Calculated properties

Compound; System; Functional; Area fraction of {210} facets in the Wulff shape [%]
sphalerite zinc selenide; face: (2 1 0); r2SCAN+rVV10; 0.0